Computed values

Cu1 K1 Te1 (P6₃/mmc) was studied in LDA, where its unit-cell volume (6 atoms) equals 159.2 Å³.

Within r2SCAN, Mg1 Se5 Sn4 (I4/m) is found to have a unit-cell volume of 529.7 Å³, a number of formula units Z of 2 and a volume per atom of 26.48 Å³.

NbVO4 (Cmmm) was studied in BLYP, where its unit-cell volume (Z = 2) equals 138.4 Å³.

Within r²SCAN+rVV10, C1 Cr2 F2 (P6₃mc) is found to have a unit-cell volume (Z = 2) of 105.8 Å³ and a volume per atom of 10.58 Å³.

Ge2 Zn3 (P4/mbm) was studied in PBE, where its unit-cell volume (10 atoms) equals 182.0 Å³ and its volume per atom equals 18.20 Å³.

Ag1 Cu1 Zr2 (P4/mmm) was studied in PBEsol, where its unit-cell volume (Z = 1) equals 70.89 Å³.

Within HSE06+D3(BJ), C2Br4S2 (P21/c) is found to have a unit-cell volume (Z = 2) of 397.3 Å³ and a volume per atom of 24.83 Å³.

Within PBEsol, A15 Zr3Sn (Pm-3n) is found to have a unit-cell volume of 172.4 Å³ and a number of formula units Z of 2.

Cu2 Ir2 Zn5 (P1̄) was studied in r2SCAN, where its unit-cell volume (Z = 1) equals 118.9 Å³.

C1 Sc1 Zr1 (Pmmn) was studied in r2SCAN, where its unit-cell volume equals 104.6 Å³, its number of formula units Z equals 2 and its volume per atom equals 17.43 Å³.

W2SSe3 (P3m1) was studied in PBE+D3(BJ), where its unit-cell volume (6 atoms) equals 114.9 Å³.

Within PET-OMat-S (machine-learned potential), Nb3 Se1 Te5 (Cm) is found to have a unit-cell volume of 457.1 Å³, a number of formula units Z of 2 and a volume per atom of 25.39 Å³.